First-principles data

We ran revPBE0 on Rb2NaKH4 in Cmmm and found that its calculated band gap is 4.46 eV.
We ran r2SCAN+rVV10 on amorphous Zr44Hf25Ti25Ta6 oxide (remark: a learned potential made the glass) and found that its electronic dielectric constant is 4.77 and its static dielectric constant is 22.8.
When GeO2N in Pm is calculated with r2SCAN+rVV10 and r2SCAN, the electron Frohlich coupling is 2.50, the electron polaron binding is 152 meV, the electron polaron mass is 1.7 m_e, the hole Frohlich coupling is 5.31, the hole polaron binding is 340 meV and the mean longitudinal polar phonon is 59 meV.
We ran DFT-r2SCAN on MgPdAl in Imma and found that its shear modulus is 62.1 GPa, its Young's modulus is 157 GPa, its Poisson ratio is 0.26, its density is 5.28 g/cm³, its hydrostatic bulk modulus is 109 GPa and its universal anisotropy index is 0.30.
When MgZr2Au in P4mm is calculated with DFT-PBEsol, the elastic Debye temperature is 260.8 K.
When MgHg2Zn2S5 in Imm2 is calculated with DFT-PBEsol, the lowest optical phonon at the zone centre (negative if imaginary) is 18.67 cm⁻¹.
When BeCdGe2P4 in I-4 is calculated with AMSET without the carriers' screening of phonons (r2SCAN's bands fitted to HSE06's, with spin-orbit coupling), the mobility of holes at 600 K by AMSET is 120 cm²/(V s), the peak power factor with holes at 600 K by AMSET is 43.1 μW/(cm K²), the Seebeck coefficient with 10¹⁹ holes per cm³ at 600 K by AMSET is 393 μV/K, the peak figure of merit with holes at 600 K for an assumed lattice is 1.21, the mobility of holes at 600 K by AMSET along the second-best axis is 125 cm²/(V s) and the rate at which polar phonons scatter holes in the pure crystal at 600 K is 26.9 per ps.
We ran r2SCAN+rVV10 on cubic Si(100) on a tetragonal K2MgH4(001) substrate and found that its work of separation is 1.24 J/m² and its shortest distance across is 1.65 Å.
We ran DFT-r2SCAN on the (0001) surface of Ti10GaSb6 in P-31m and found that its work function is 3.49 eV.
We ran DFT-r2SCAN on DyRu2Si2 in I4/mmm (remark: metallic, and in good metals electrons carry most of the heat) and found that its electronic thermal conductivity by Wiedemann Franz at 300 K is 48 W/(m K), its bulk over shear modulus is 1.87, its longitudinal sound speed is 5.74 km/s, its transverse sound speed is 3.21 km/s, its mean sound speed is 3.57 km/s, its Debye temperature is 418 K and its minimum lattice thermal conductivity is 1.0 W/(m K).
When Cr2TiTe4 in C2/m is calculated with DFT-PBEsol, the current weighted mean free path at 300 K is 2.8 nm and the currents spin polarisation towards the majority is 30 %.
We ran DFT-PBEsol on Al3NAs2 in I-4m2 (+4.5% biaxial strain in the (001) plane) and found that its volume is 18.2 Å³/atom.